Calculations on CeAc3O6 [R-3] with r2SCAN+U yield a cell volume V (hexagonal axes, Z = 6) of 1194 Å³. Calculations on layered hexagonal AlN [P63/mmc, No. 194] with PET-MAD-S 1.6 (machine-learned potential) yield a unit cell volume (4 atoms) of 39.18 Å³. With PBEsol, we obtain for BiCuPdSn [P3m1, No. 156] a volume of the conventional unit cell of 81.20 Å³ and a number of formula units Z of 1. With PBE, we obtain for AuLuPt [F-43m, No. 216] a unit-cell volume of 280.2 Å³ and a number of formula units Z of 4. With r2SCAN, we obtain for Ba2MgSr5 [Pbam, No. 55] a unit cell volume (16 atoms) of 871.4 Å³. With PBEsol, we obtain for Ba2CsP2Rb [P-4m2, No. 115] a conventional cell volume of 231.0 Å³ and a number of atoms in the cell of 6. Calculations on Cd5MgS4Te2 [Pmm2, No. 25] with r2SCAN yield a unit-cell volume of 335.8 Å³ and a number of atoms in the cell of 12. Calculations on PtRe3 [P63/mmc, No. 194] with PBE yield a cell volume (Z = 2) of 119.6 Å³ and a volume per atom of 14.95 Å³. With PBE, we obtain for CdLi2Sn [Fm-3m, No. 225] a unit cell volume (Z = 4) of 306.3 Å³. With rev-vdW-DF2, we obtain for beta-NbPt3 a cell volume (Z = 4) of 251.4 Å³ and a volume per atom of 15.71 Å³. Calculations on CdRh3 [P63/mmc, No. 194] with mBEEF yield a cell volume (Z = 2) of 119.2 Å³. Calculations on Mg2SiTe4 [I-4, No. 82] with r2SCAN yield a unit-cell volume of 460.7 Å³, a number of atoms in the cell of 14 and a volume per atom of 32.91 Å³.